{"formula": "VPd2Pt", "sg": "P4/mmm", "xc": "SevenNet-0 (machine-learned potential)", "cell volume V (4 atoms) [Å³]": 59.63}
{"formula": "LiEuTi2O6", "sg": "R3, no. 146", "xc": "DFT-r2SCAN", "unit cell volume (hexagonal axes, 30 atoms) [Å³]": 364.2, "volume per atom [Å³]": 12.14}
{"formula": "NaYBi2MgI12", "sg": "P312, no. 149", "xc": "DFT-r2SCAN", "unit cell volume [Å³]": 737.1, "number of atoms in the cell": 17, "volume per atom [Å³]": 43.36}
{"formula": "CaSnO2(OH)2", "sg": "P21/c", "xc": "r2SCAN+rVV10", "conventional cell volume (16 atoms) [Å³]": 163.0}
{"formula": "Cu3SF", "sg": "P31c, no. 159", "xc": "HSE06+D3", "cell volume [Å³]": 140.6, "number of atoms in the cell": 10, "volume per atom [Å³]": 14.06}
{"formula": "SrF2", "sg": "Pnma", "xc": "DFT-r2SCAN", "unit cell volume [Å³]": 176.2, "number of formula units Z": 4}
{"formula": "Co2TaSi3", "sg": "P-4m2, no. 115", "xc": "optB86b-vdW", "unit-cell volume [Å³]": 83.86, "number of atoms in the cell": 6}
{"formula": "Cs2LiInBi2", "sg": "Ibam, no. 72", "xc": "r2SCAN+rVV10", "unit-cell volume [Å³]": 915.1, "number of formula units Z": 4}
{"formula": "AlBN2", "sg": "P3m1, no. 156", "xc": "DFT-PBEsol", "cell volume V (4 atoms) [Å³]": 32.96}
{"formula": "ScNi2Pt2Au", "sg": "Imm2, no. 44", "xc": "DFT-HSE06", "conventional cell volume [Å³]": 179.1, "number of atoms in the cell": 12}
{"formula": "AlB2P3O12", "sg": "P1, no. 1", "xc": "DFT-r2SCAN", "conventional cell volume [Å³]": 246.1, "number of formula units Z": 1, "volume per atom [Å³]": 13.67}
{"formula": "In5NAs4", "sg": "R3m, no. 160", "xc": "DFT-r2SCAN", "volume of the unit cell (hexagonal axes, 30 atoms) [Å³]": 772.8}
{"formula": "Y2Si2O7", "sg": "Fd-3m, no. 227", "xc": "DFT-PBEsol", "cell volume (Z = 8) [Å³]": 884.6}
{"formula": "BiCrBPTe6", "sg": "P-1", "xc": "r2SCAN+rVV10", "cell volume V [Å³]": 583.8, "number of atoms in the cell": 20}
{"formula": "Hf2Mn17", "sg": "P1, no. 1", "xc": "DFT-r2SCAN", "unit cell volume [Å³]": 278.7, "number of atoms in the cell": 19}
{"formula": "NbZrN2", "sg": "P4/nmm, no. 129", "xc": "SevenNet-0 (machine-learned potential)", "unit-cell volume (8 atoms) [Å³]": 95.70}
{"formula": "CaRhGe3", "sg": "I4mm, no. 107", "xc": "DFT-r2SCAN", "conventional cell volume [Å³]": 192.8, "number of atoms in the cell": 10}
{"formula": "Ti2Nb7V", "sg": "P4mm, no. 99", "xc": "DFT-PBE", "cell volume V [Å³]": 174.9, "number of formula units Z": 1, "volume per atom [Å³]": 17.49}
{"formula": "Al2O3", "sg": "Pnma, no. 62", "xc": "DFT-PBE", "unit-cell volume (20 atoms) [Å³]": 168.2}
{"formula": "Co2PtNi3", "sg": "P3m1", "xc": "PET-OMat-S (machine-learned potential)", "volume of the unit cell [Å³]": 71.32, "number of atoms in the cell": 6}
{"formula": "orthorhombic YPdAl", "xc": "r2SCAN+D3(BJ)-ATM", "conventional cell volume [Å³]": 235.2, "number of atoms in the cell": 12}
{"formula": "TiNiP", "sg": "P-62m, no. 189", "xc": "DFT-r2SCAN", "volume of the conventional unit cell (9 atoms) [Å³]": 111.4}
{"formula": "rhombohedral LaAlO3", "sg": "R-3c, no. 167", "xc": "DFT-PBEsol", "cell volume V (hexagonal axes) [Å³]": 323.7, "number of formula units Z": 6}
{"formula": "SrPbAlNbO6", "sg": "F-43m, no. 216", "xc": "MS-B86bl", "cell volume V (40 atoms) [Å³]": 487.2}